spinel CoCr2O4 (Fd-3m) was studied in HSE06+D3 (remark: D3 may have made this false), where its magnetic moment equals 3.00 μB/formula unit.
Within DFT (r2SCAN), YPdTl (P6̄2m, No. 189) is found to have a magnetic moment of 0.00 μB/formula unit.
Within MGGAC, Ti3RhMn2 (P4/mmm) is found to have a magnetic moment of 0.52 μB/formula unit.
Within DFT (r2SCAN), NaCu3Se2 (C2/m) is found to have a magnetic moment of 0.00 μB/formula unit.
Within r2SCAN+rVV10, HfPdPb (Amm2) is found to have a magnetic moment of 0.00 μB/formula unit.
Mo₅CrGa₂ (P4̄m2, No. 115) was studied in DFT (r2SCAN), where its magnetic moment equals 0.81 μB/formula unit.
Within DFT (r2SCAN), Gd3Ru4Si12 (Cmce) is found to have a magnetic moment of 0.00 μB/formula unit.
Within r2SCANh, VMnP2S6 (C2) (remark: another spin order may be lower) is found to have a magnetic moment of 2.0 μB/formula unit.
Within DFT (LDA), CoPd₅ (Cmmm, No. 65) is found to have a magnetic moment of 3.60 μB/formula unit.
Sc₄MnRu₅ (P4/mmm, No. 123) was studied in DFT (r2SCAN), where its magnetic moment equals 0.00 μB/formula unit.
Within r2SCAN+U+rVV10, K₃Mn₂Br₈ (R3̄m, No. 166) is found to have a magnetic moment of 9.00 μB/formula unit.
NaCu₂NbS₄ (Ama2, No. 40) was studied in DFT (r2SCAN), where its magnetic moment equals 0.00 μB/formula unit.
MoTlOCl₄ (C2, No. 5) was studied in hybrid DFT (HSE06) (remark: another spin order may be lower), where its magnetic moment equals 1.00 μB/formula unit.
YSbSe₃ (P2₁/m, No. 11) was studied in DFT (r2SCAN), where its magnetic moment equals 0.00 μB/formula unit.
La₃FeO₆ (P3m1, No. 156) was studied in DFT (r2SCAN) (remark: another spin order may be lower), where its magnetic moment equals 5.0 μB/formula unit.
CsTc3Te3 (P63/m) was studied in DFT (PBEsol) (remark: the magnetic order is undecided), where its magnetic moment equals 1.90 μB/formula unit.
Cu₂OsCl₆ (R3̄, No. 148) was studied in r2SCAN+rVV10, where its magnetic moment equals 0.00 μB/formula unit.
YZrCo2 (P4/mmm) was studied in DFT (LDA) (remark: doubtful), where its magnetic moment equals 0.00 μB/formula unit.
AcMgI₅ (P2/m, No. 10) was studied in r2SCAN+rVV10, where its magnetic moment equals 0.00 μB/formula unit.
Within DFT (r2SCAN), AuTh₂ON (I4̄m2, No. 119) is found to have a magnetic moment of 0.00 μB/formula unit.
Within DFT (r2SCAN), VTa₂NbO₈ (Imm2, No. 44) (remark: another spin order may be lower) is found to have a magnetic moment of 3.6 μB/formula unit.
Within DFT (r2SCAN), hexagonal GdSi₂ is found to have a magnetic moment of 0.00 μB/formula unit.
FrCrSe₂ (R3̄m, No. 166) was studied in DFT (PBEsol) (remark: another spin order may be lower), where its magnetic moment equals 3.0 μB/formula unit.
Within DFT (r2SCAN), CaSc₂₂TcSe₂₄S₂₄ (P1, No. 1) (remark: the magnetic order is undecided) is found to have a magnetic moment of 3.00 μB/formula unit.
K₅Bi₂As₂ (C2/m, No. 12) was studied in r2SCAN+rVV10, where its magnetic moment equals 0.00 μB/formula unit.
rhombohedral YOF (R3̄m, No. 166) was studied in DFT (r2SCAN), where its magnetic moment equals 0.00 μB/formula unit.
Within r2SCAN+rVV10, Y₃Al (Pm3̄m, No. 221) is found to have a magnetic moment of 1.38 μB/formula unit.
Within hybrid DFT (HSE06), Be₂Si₂C₃ (R3m, No. 160) is found to have a magnetic moment of 0.00 μB/formula unit.
Ti₂MoGe₂ (P4/mbm, No. 127) was studied in DFT (r2SCAN), where its magnetic moment equals 0.00 μB/formula unit.
Within SCAN, RuCoNi₂PtAl₅ (Amm2, No. 38) (remark: another spin order may be lower) is found to have a magnetic moment of 1.68 μB/formula unit.
Within DFT (r2SCAN), Sr₂PdCu (P2₁/m, No. 11) is found to have a magnetic moment of 0.00 μB/formula unit.
Within DFT (r2SCAN), Li₂BeH₄ (P4̄2c, No. 112) is found to have a magnetic moment of 0.00 μB/formula unit.